compound  space group  theory  B0 [GPa]
SrLa3Pt8  R3m  r2SCAN meta-GGA  150